First-principles data

LiBi$_{2}$CuS$_{4}$ (Cmcm); r2SCAN+rVV10; unit cell volume (Z = 4) 704.0 Å³
Cd$_{3}$HgZn$_{6}$S$_{10}$ (Pm); r²SCAN; unit cell volume 437.1 Å³; number of atoms in the cell 20; volume per atom 21.85 Å³
La$_{4}$Te$_{2}$Se$_{2}$H$_{3}$F (Cm); PET-MAD-S 1.6 (machine-learned potential); unit cell volume 529.2 Å³; number of formula units Z 2
MgHg$_{4}$STe$_{4}$ (I-4m2); PET-OMat-S (machine-learned potential); unit cell volume 685.5 Å³; number of atoms in the cell 20
Cu$_{2}$ScGaO$_{4}$ (P-3m1); PBE; unit cell volume 98.38 Å³; number of atoms in the cell 8; volume per atom 12.30 Å³
MoH$_{2}$F$_{8}$ (C2); r2SCAN+rVV10; unit cell volume 271.3 Å³; number of formula units Z 2
AcIr$_{6}$Si$_{4}$ (P-6m2); r²SCAN; unit cell volume (11 atoms) 168.1 Å³
Pt$_{3}$Ir$_{2}$CuAl$_{6}$ (Cmmm); PET-OMat-S (machine-learned potential); unit cell volume 340.1 Å³; number of atoms in the cell 24; volume per atom 14.17 Å³
AuInP$_{2}$S$_{6}$ (P-31c); r2SCAN+rVV10; unit cell volume (Z = 2) 427.0 Å³
Be5Co (F-43m); PET-OMAD-S (machine-learned potential); unit cell volume 190.0 Å³; number of formula units Z 4; volume per atom 7.917 Å³
C$_{5}$H$_{8}$S$_{3}$ (C2/c); HSE06+D3; unit cell volume (64 atoms) 780.2 Å³
Hf$_{4}$MnRh$_{3}$ (P4/mmm); HSE06; unit cell volume (Z = 1) 134.7 Å³
Zn₂InAlGa₂O₈ (Cm, No. 8); MACE-MPA-0+D3(BJ) (machine-learned potential); unit cell volume 311.6 Å³; number of formula units Z 2; volume per atom 11.13 Å³
BaCoMnGe$_{2}$ (Fdd2); SevenNet-0 (machine-learned potential); unit cell volume (40 atoms) 833.9 Å³
MgIn$_{2}$Ga (I-4m2); r²SCAN; unit cell volume (Z = 2) 178.2 Å³
Zr4CAs4 (I4/mmm); PBEsol; unit cell volume 462.1 Å³; number of formula units Z 2
Mn$_{2}$Co$_{2}$SiGe (Pmc2$_{1}$); PBE; unit cell volume (12 atoms) 149.8 Å³
zinc-blende SiGe (F-43m); PBE; unit cell volume 176.5 Å³; number of formula units Z 4; volume per atom 22.06 Å³
NiFe (R-3m); PBE; unit cell volume (hexagonal axes) 68.38 Å³; number of atoms in the cell 6
CoZnSb (F-43m); MS1; unit cell volume 196.6 Å³; number of formula units Z 4
CdZnSeTe (P3m1); LDA; unit cell volume 107.2 Å³; number of formula units Z 1
GdRhAl$_{4}$Si$_{2}$ (P4/mmm); r²SCAN; unit cell volume 140.4 Å³; number of formula units Z 1
Fe$_{8}$Co$_{4}$Ni$_{3}$Pd (Pmm2); PET-OMat-S (machine-learned potential); unit cell volume 186.2 Å³; number of formula units Z 1
HfZr$_{4}$Zn (P4/mmm); rMS-RPBEl; unit cell volume (6 atoms) 129.4 Å³